Computed values

KTcS4 in I41/a / r2SCAN / density 2.540 g/cm³ / mean distance to the nearest neighbour 2.322 Å / lattice constant a 6.400 Å / lattice constant c 16.94 Å / mean distance from the S site to its first shell of neighbours 2.128 Å
cubic CsGeCl3 in Pm-3m / r²SCAN+rVV10 / density 3.61 g/cm³ / energy above competing phases 20 meV/atom / cohesive energy 3.33 eV/atom; vs experiment: CsGeCl3 (hexagonal): density 3.15 g/cm³ (298 K)
CoMnN2 in R-3m, #166 / r2SCAN / density 6.99 g/cm³ / energy above competing phases 143 meV/atom / cohesive energy 4.54 eV/atom / states at Fermi level 0.35 per eV per atom
LaZnGeH in P3m1, #156 / r2SCAN / density 6.59 g/cm³ / energy above competing phases -88 meV/atom / cohesive energy 3.68 eV/atom
Cs3In4Bi4 in I4/mmm, #139 / r²SCAN+rVV10 / density 6.41 g/cm³ / cohesive energy 2.48 eV/atom / states at Fermi level 0.25 per eV per atom
Sr2ScPaO6 in I4/m / PBE / density 6.10 g/cm³ / energy above competing phases -53 meV/atom / cohesive energy 6.65 eV/atom
Tl2V2Br5F in P-1 / r²SCAN+U+rVV10 / density 5.75 g/cm³ / energy above competing phases 47 meV/atom
LiCoPO4 in Cc, #9 / r²SCAN+U / density 3.16 g/cm³
HfCoNi2Be2 in Cmmm, #65 / r2SCAN / density 9.30 g/cm³ / energy above competing phases 54 meV/atom / cohesive energy 5.06 eV/atom / states at Fermi level 0.37 per eV per atom
CsYCd3S5 in R3m, #160 / r2SCAN / density 4.44 g/cm³ / energy above competing phases 12 meV/atom / cohesive energy 3.60 eV/atom
HgCd3P2I2 in P2_1, #4 / r2SCAN / density 5.37 g/cm³ / energy above competing phases -6 meV/atom / cohesive energy 2.00 eV/atom
NbSbO4 in Cc / r²SCAN+rVV10 / density 5.71 g/cm³ / energy above competing phases 7 meV/atom / cohesive energy 5.84 eV/atom; vs experiment: NbSbO4 (stibiocolumbite, Pna21): density 5.728 g/cm³ (calculated from X-ray cell)
Sn3O4 in P2_1/c, #14 / r²SCAN+rVV10 / density 6.17 g/cm³ / energy above competing phases 25 meV/atom / cohesive energy 4.76 eV/atom
VAs2 in C2/m, #12 / r2SCAN / density 6.94 g/cm³ / energy above competing phases 7 meV/atom / cohesive energy 3.90 eV/atom / states at Fermi level 0.13 per eV per atom
RbInH2 in Pmma / r2SCAN / density 3.68 g/cm³ / energy above competing phases 32 meV/atom / cohesive energy 2.16 eV/atom
Zr2CN in R-3m, #166 / r2SCAN / density 6.88 g/cm³ / cohesive energy 7.47 eV/atom / states at Fermi level 0.25 per eV per atom